DFT results

formula & space group & experimental value & theory & result \\
\hline
Cu$_{2}$Ge(PO$_{4}$)$_{2}$(OH)$_{2}$·4H$_{2}$O & P2$_{1}$/c, #14 & - & HSE06 & size of the largest magnetic moment inside any copper atomic sphere 0.79 μ_B \\
olivine-type LiCoPO$_{4}$ & - & Néel temperature = 23 K (olivine), Curie-Weiss temperature = -90 K & r2SCAN+U & antiferromagnetic ordering temperature 18 K; T$_{MF}$ 28 K; Curie–Weiss temperature -41 K; bandwidth of the spin-wave dispersion 6.3 meV; fastest spin-wave speed 2.2 km/s; lowest magnon propagation speed 0.83 km/s \\
ScCrIr2Sb2 & Pmn21 & - & r²SCAN & minimum chromium–iridium bond distance d$_{min}$ 2.55 Å; minimum iridium–antimony bond distance d$_{min}$ 2.63 Å; minimum scandium–iridium bond distance d$_{min}$ 2.71 Å \\
LaMnSi & P4/nmm & - & PBEsol & current-weighted electron mean free path at room temperature 2.5 nm; absolute spin polarisation of the current 0.0 % \\